{"formula": "Co1 Ga1 Mg2 Sr1", "sg": "P4/mmm", "xc": "r²SCAN", "plasma frequency [eV]": 1.74, "vF,rms [×10⁵ m/s]": 2.79, "ρ·λ [×10⁻¹⁶ Ω m²]": 53.4, "min. plasma freq. [eV]": 1.57, "plasma frequency along the direction where it is highest [eV]": 2.04, "resistivity scaling figure of merit ρλ for the best axis [×10⁻¹⁶ Ω m²]": 38.3}
{"formula": "Fe1 Pt1 V1", "sg": "Cmcm", "xc": "r²SCAN", "plasma frequency [eV]": 3.50, "vF,rms [×10⁵ m/s]": 3.27, "ρ·λ [×10⁻¹⁶ Ω m²]": 13.9, "min. plasma freq. [eV]": 1.51, "plasma frequency along the direction where it is highest [eV]": 4.66, "resistivity scaling figure of merit ρλ for the best axis [×10⁻¹⁶ Ω m²]": 7.83}
{"formula": "Pt1 Si1 V1", "sg": "Pnma", "xc": "r²SCAN", "bulk modulus K [GPa]": 183}
{"formula": "TaV2Ga", "sg": "P4/mmm", "xc": "r²SCAN", "density of states at the Fermi energy [per eV per atom]": 0.30}
{"formula": "Br1 La1 Tl1", "sg": "P-3m1", "xc": "r2SCAN+rVV10", "cell volume per atom [Å^3/atom]": 33.1}
{"formula": "In2 Pd8 Sn1", "sg": "C2/m", "xc": "r²SCAN", "formation energy [eV per atom]": -0.47}
{"formula": "Co2 La6 Pd1", "sg": "P-31m", "case": "(11-20) facet, 3.5 Å thin film", "xc": "r2SCAN+rVV10", "E_surf [J/m2]": 0.93}
{"formula": "Ba1 O3 Sn1", "sg": "R-3c", "xc": "PBEsol", "lowest optical phonon frequency at Γ (imaginary shown as negative) [1/cm]": -42.90}
{"formula": "Rb3 S6 Sm1 Y2", "sg": "C2/m", "xc": "r2SCAN+rVV10 shifted to the HSE06 gap", "long-wavelength refractive index": 2.14, "electronic part of the relative permittivity (εel)": 4.59, "n(589 nm)": 2.24, "long-wavelength birefringence": 0.085, "refractive-index anisotropy at 589 nm": 0.107, "Vd": 15}
{"formula": "Fe1 Ni7", "sg": "P4/mmm", "xc": "r²SCAN", "formation energy [eV per atom]": -0.06}
{"formula": "Heusler MnCo2Si", "sg": "Fm-3m", "case": "-1.6% biaxial strain in the (001) plane", "xc": "PBEsol", "calculated Eg [eV]": 0.00, "experiment": "unstrained MnCo2Si (full-Heusler, Fm-3m): band gap = 0 eV (metallic, no gap)"}
{"formula": "K2 Mo1 O8 P1 Sm1", "sg": "Ibca", "xc": "r²SCAN", "electron band mass [m₀]": 6.60}